InBSbAs in Pmm2, #25; r²SCAN; computed band gap E_g 0.00 eV
La4YSe5 in I4/mmm, #139, Cl substitutional on Se (next to 6 La), 1 in 25; r²SCAN; density of states N(E) averaged over approximately E_F ± 0.4 eV 0.566 states/eV per atom
FeCo (110) [Pm-3m]/BaTiO3 (010) [Amm2] stack; r²SCAN+rVV10; shortest nearest-neighbor distance across the interface 2.06 Å; interfacial dipole 1.42 eV
Mn2FeNi9 in P4/mmm; r²SCAN; G 104 GPa; E-modulus 266 GPa; negative ratio of transverse to axial strain 0.28; crystallographic density D_x 8.69 g/cc; K 198 GPa; Ranganathan–Ostoja-Starzewski anisotropy index 1.0
K2SrV3F12 in C2/m, #12; r²SCAN+U; net magnetization 0.39 μB/atom
C4H9Sb7 in P2_1/m, #11; r²SCAN+D3(BJ) (remark: doubtful: the cells may differ in a second way, such as a distortion that only some of them made, so their differences needn't come from the stated change); crystallographic density D_x 4.124 g/cc; lattice parameter along the a axis 9.035 Å; b 5.849 Å; c-axis length 14.09 Å; cell angle beta (conventional cell) 100.4 degrees; average distance from the Sb site to its first coordination shell 2.608 Å
antiferroelectric potassium cyanide(0 1 0), outermost layer KCN, subsurface KCN, from the bulk band edges; r²SCAN; surface electron affinity (EA) 0.86 eV
CsBiPdF6 in Cm, #8; r²SCAN; ΔE_f -2.28 eV atom⁻¹
TiMo3 in Fm-3m, #225; GGA-PBEsol; density of states N(E) averaged over approximately E_F ± 0.2 eV 0.778 states/eV per atom; average v_F 5.731 10⁵ m/s; free-carrier plasma energy averaged over all directions 7.529 eV; direction-averaged ρλ 6.540 10⁻¹⁶ Ω m²
CsFe(HPO4)F2 in C2221; r²SCAN+U; 44 component of the elastic stiffness tensor in Voigt notation 26.1 GPa; 55 component of the elastic stiffness tensor in Voigt notation 34.5 GPa; 66 component of the elastic stiffness tensor in Voigt notation 20.8 GPa
TlRuV2O8 in C2/m, #12; r²SCAN; computed band gap E_g 0.91 eV
Cd5O4(OH)2 in P-3m1, #164; r²SCAN+rVV10 shifted to the HSE06 gap; ordinary index n_o at 589 nm (E ⊥ c) 2.27; refractive index n in the crystallographic c direction at λ = 589 nm 2.16
La2CuGa3 in Fmmm, #69; r²SCAN; ΔE_f -0.64 eV atom⁻¹
La2IrPdAs2O2 in P-4m2, #115; r²SCAN; 4d-projected electron count per Pd site in the occupied bands 9.0; E_F-referenced center of mass of the occupied Pd 4d partial DOS -4.00 eV; 4s-projected electron count per As site in the occupied bands 1.6; E_F-referenced center of mass of the occupied As 4s partial DOS -12.10 eV; 4p-projected electron count per As site in the occupied bands 3.5; E_F-referenced center of mass of the occupied As 4p partial DOS -4.34 eV
PbCu2(TeO3)2Cl2 in P2_1, #4; r²SCAN; net magnetization 0.00 μB/atom
C18H26N4O12Zn in P-1, #2; r²SCAN+rVV10; average QTAIM atomic volume of N 12.0 Å3; average QTAIM atomic volume of H 3.9 Å3; average QTAIM atomic volume of Zn 9.3 Å3; average QTAIM atomic volume of C 8.1 Å3; average QTAIM atomic volume of O 17.0 Å3